Computed values

monoclinic S (C2) was studied in HSE06 hybrid DFT, where its theoretical energy gap equals 3.09 eV. In experiments on S (orthorhombic, Fddd), the band gap is 2.6 eV. Within r2SCAN meta-GGA, rhombohedral CuAu₁₂Al₆ (R3̄) is found to have a number of electrons in occupied 3d states per Cu atom of 9.8, a centroid of the occupied Cu 3d PDOS (EF = 0) of -2.43 eV, a number of electrons in occupied 5d states per Au atom of 9.7, a centroid of the occupied Au 5d PDOS (EF = 0) of -5.17 eV, a number of electrons in occupied 3p states per Al atom of 2.3 and a centroid of the occupied Al 3p PDOS (EF = 0) of -4.62 eV. Within r2SCAN+rVV10, a TiAlN₂(001) [rock salt (100)]/Zn₂SnO₄(010) [spinel (110)] stack is found to have a closest atomic contact across the interface of 1.75 Å and a dipole potential step across the interface of -2.33 eV. Electrons in HgCdTe2 (Cm) was studied in r2SCAN + spin-orbit coupling (remark: The undoped crystal's own electrons and holes change the coefficient by 10 μV/K or more up to 10¹⁸ per cm³ at 600 K and up to 10¹⁸ at 900 K, and the second set's often at heavier doping and lower temperature too. Those values hang on the gap, and on giving electrons and holes the same relaxation time. r2SCAN usually makes a gap too narrow. HSE06 gives these bands a gap of 0.45 eV), where its maximum PF/τ at 600 K with a Seebeck coefficient of at least 100 μV/K in magnitude equals 1.7 ×10¹⁰ W/(m K² s) and its maximum PF/τ at 900 K with a Seebeck coefficient of at least 100 μV/K in magnitude equals 3.5 ×10¹⁰ W/(m K² s).